Formula & Space group & Functional & Result \\
\hline
La2Cu2I & P-6m2 & r2SCAN+rVV10 & energy above the convex hull 0.0 meV atom⁻¹; cohesive energy (E$_{coh}$) 4.31 eV per atom; crystal density 6.52 g/cc; SOC-corrected formation energy -0.671 eV per atom \\
Ba$_6$In$_2$Ga & P4$_2$/mnm & r²SCAN & energy above the convex hull 48 meV atom⁻¹; cohesive energy (E$_{coh}$) 2.58 eV per atom; crystal density 4.67 g/cc \\
Rb$_2$GeI$_2$Cl$_2$ & I4/mmm & r2SCAN+rVV10 & energy above the convex hull 0.0 meV atom⁻¹; cohesive energy (E$_{coh}$) 3.06 eV per atom; crystal density 3.83 g/cc; SOC-corrected formation energy -1.443 eV per atom \\
Cs$_2$MgCrS$_4$ & Fddd & r2SCAN+rVV10 & energy above the convex hull 73 meV atom⁻¹; cohesive energy (E$_{coh}$) 3.71 eV per atom; crystal density 3.18 g/cc \\
Ba2Co3N2 & Cmce & r²SCAN & energy above the convex hull 89 meV atom⁻¹; cohesive energy (E$_{coh}$) 4.36 eV per atom; crystal density 5.80 g/cc \\
YAg$_2$BiS$_4$ & P2/m & r²SCAN & energy above the convex hull 26 meV atom⁻¹; cohesive energy (E$_{coh}$) 3.91 eV per atom; crystal density 6.09 g/cc; SOC-corrected formation energy -0.875 eV per atom \\
C$_8$H$_8$Cu$_3$Na$_2$O$_{16}$ & P-1 & r2SCAN+rVV10 & energy above the convex hull 156 meV atom⁻¹; cohesive energy (E$_{coh}$) 4.83 eV per atom; crystal density 2.41 g/cc \\
Cs$_2$RbH$_3$ & I4/mmm & r2SCAN+rVV10 & energy above the convex hull 11 meV atom⁻¹; cohesive energy (E$_{coh}$) 1.85 eV per atom; crystal density 3.32 g/cc \\
Ca$_4$NF$_5$ & Immm & r²SCAN & energy above the convex hull 39 meV atom⁻¹; cohesive energy (E$_{coh}$) 5.17 eV per atom; crystal density 3.00 g/cc \\
PuI$_2$Br$_6$ & C2/c & r2SCAN+rVV10 & energy above the convex hull 53 meV atom⁻¹; cohesive energy (E$_{coh}$) 2.58 eV per atom; crystal density 4.73 g/cc; SOC-corrected formation energy -0.872 eV per atom \\
Cs$_2$NaMnF$_6$ & C2/m & r2SCAN+U & energy above the convex hull 0.0 meV atom⁻¹; crystal density 4.42 g/cc \\
RbBrCl2 & R-3m & r2SCAN+rVV10 & energy above the convex hull 0.0 meV atom⁻¹; cohesive energy (E$_{coh}$) 2.51 eV per atom; crystal density 3.36 g/cc \\
C$_{26}$H$_{18}$I$_2$N$_2$Pd & P-1 & r2SCAN+rVV10 & energy above the convex hull 184 meV atom⁻¹; cohesive energy (E$_{coh}$) 5.30 eV per atom; crystal density 2.15 g/cc; SOC-corrected formation energy -0.003 eV per atom \\
C$_2$H$_{11}$N$_9$O$_8$ & Cc & r2SCAN+rVV10 & energy above the convex hull 390 meV atom⁻¹; cohesive energy (E$_{coh}$) 3.97 eV per atom; crystal density 1.85 g/cc \\
BaVF$_6$ & C2/m & r2SCAN+U & energy above the convex hull 0.0 meV atom⁻¹; crystal density 4.46 g/cc \\
Ba$_2$ZnMoN$_4$ & Pmmn & r²SCAN & energy above the convex hull 23 meV atom⁻¹; cohesive energy (E$_{coh}$) 4.61 eV per atom; crystal density 5.88 g/cc \\